Calculated properties

When monoclinic In2O3 (C2/m, #12) is calculated with r²SCAN shifted to the HSE06 gap, the calculated absorption onset energy minus bandgap is 0.15 eV, the direct optical absorption onset E_onset at 10 μm⁻¹ is 3.78 eV, the direct absorption coefficient at 589 nm is 0.00 per μm and the maximum theoretical PV efficiency for a 0.5-micrometer-thick absorber (direct absorption only) is 8.5 %.
We ran r2SCAN on tetragonal Sr5CaRu3H18 (I-4m2, #119) and found that its D_calc is 4.15 g/cm³, its energy relative to competing phases is 5 meV/atom and its atomization energy per atom is 3.36 eV per atom.
When monoclinic RbSnICl2 (P21/m, #11) is calculated with r²SCAN+rVV10, the heat of formation is -1.46 eV per atom.
When orthorhombic Ba5Cd2Sb5F (Cmcm, #63) is calculated with r²SCAN+rVV10, the threshold photon energy ħω_ib for interband absorption is 0.98 eV, the solar-weighted absorptance of an optically thick sample is 64 %, the fraction of daylight transmitted by a 10-nm-thick film is 37 %, the hyperbolic window width is 0.00 eV and the ⟨ε_2^inter⟩ (800–2500 nm) is 1.2.
When cubic K2YbCuCl6 (Fm-3m, #225) is calculated with r²SCAN+rVV10, the Yb 5d contribution to N(E_F) in states per eV per Yb atom is 0.022, the Yb 4f contribution to N(E_F) in states per eV per Yb atom is 2.55, the Cu 3d contribution to N(E_F) in states per eV per Cu atom is 1.71 and the Cl 3p contribution to N(E_F) in states per eV per Cl atom is 0.12.
When rhombohedral Cs2HfTe3O12 (R-3m, #166) is calculated with r²SCAN shifted to the HSE06 gap, the ordinary refractive index at 589 nm is 1.88 and the c-axis refractive index at 589 nm is 1.93.
We ran HSE06 with r²SCAN's spin-orbit shift on HfNI/ZrNBr bilayer and found that its calculated bandgap of the bottom layer is 2.579 eV and its calculated bandgap of the top layer is 1.367 eV.
We ran r²SCAN+rVV10 on rhombohedral PdTe (R-3m, #166) and found that its reflectance at 450 nm is 57 %, its reflectance at 550 nm is 74 %, its reflectance at 633 nm is 77 % and its reflectance at 650 nm is 78 %.
We ran HSE06 + spin-orbit coupling on holes in the valence band of monoclinic TlBe2F5 (C2/c, #15) and found that its highest power factor normalised by the relaxation time at 300 K is 25 ×10¹⁰ W/(m K² s), its highest power factor normalised by the relaxation time at 600 K is 37 ×10¹⁰ W/(m K² s) and its highest power factor normalised by the relaxation time at 900 K is 42 ×10¹⁰ W/(m K² s).
When monoclinic YNi8Si3 (C2/c, #15) is calculated with r2SCAN, the yttrium electric field gradient (V_zz) is 1.88 ×10²¹ V/m² and the EFG asymmetry parameter η at the Y site is 0.44.
We ran r2SCAN on rhombohedral LaPd5Sb (R-3, #148) and found that its elastic constant C15 is -1.1 GPa.
When BaFe2Ga5 (Immm) is calculated with r2SCAN, the N(E) within ~0.2 eV of E_F is 0.504 states/eV per atom, the electron spin polarization in an energy window around E_F is -41.81 %, the VRH shear modulus G is 34.12 GPa, the VRH-averaged elastic modulus E is 85.69 GPa, the largest on-site spin moment is 2.391 μ_B and the Poisson's ratio (Voigt–Reuss–Hill average) is 0.256.